Computed values

Crystal; Symmetry; Case; Theory; Result
CuMg₂InSe₄; Cm; -; r2SCAN; "largest eigenvalue of κ_lat (r2SCAN, phonon BTE, T = 300 K) 4.42 W/(m·K); relative increase in r²SCAN κ_lat at T = 300 K on removing phonon-isotope scattering 1.38 %"
Cs₄PbSi₃; P-43n; temperature: 300; r2SCAN; "largest eigenvalue of κ_lat (r2SCAN, phonon BTE, T = 300 K) 0.23 W/(m·K); isotopically pure average lattice thermal conductivity at 300 K (r2SCAN, BTE) 0.23 W/(m·K); four-phonon scattering fraction for heat-carrying modes at 300 K from the Boltzmann transport equation with r2SCAN 8.0 %; Λ_50 at 300 K (phonon BTE, r2SCAN) 21.1 nm; κ_L along a at 300 K (BTE, r2SCAN) 0.23 W/(m·K); κ_lat,b (300 K, BTE, r2SCAN) 0.23 W/(m·K)"
CaFe2O4-type BaDy₂O₄; -; temperature: 300; r2SCAN; "largest eigenvalue of κ_lat (r2SCAN, phonon BTE, T = 300 K) 9.09 W/(m·K); isotopically pure average lattice thermal conductivity at 300 K (r2SCAN, BTE) 5.83 W/(m·K); four-phonon scattering fraction for heat-carrying modes at 300 K from the Boltzmann transport equation with r2SCAN 5.0 %; Λ_50 at 300 K (phonon BTE, r2SCAN) 31.9 nm; κ_L along a at 300 K (BTE, r2SCAN) 4.55 W/(m·K); κ_lat,b (300 K, BTE, r2SCAN) 9.09 W/(m·K)"